compound  space group  system  functional  energy to exchange two nearby atoms [eV]
Cr4Al11  P-1  Al–Cr exchange defect, charge: 0  r²SCAN  1.08